Computed values

crystal, space group, method, average Bader volume per Cs atom [Å^3], average Bader volume per Ti atom [Å^3], average Bader volume per P atom [Å^3], average Bader volume per O atom [Å^3]
Cs2TiP4O13, P-1, DFT (r2SCAN), 36.6, 6.8, 2.9, 16.8